r2SCAN+rVV10 with the gap of HSE06, with independent particles predicts that rhombohedral CuBe4N3 (space group R-3m) has a maximum principal long-wavelength index of refraction of 2.56 and a WDD single-effective-oscillator energy Eo of 4.5 eV.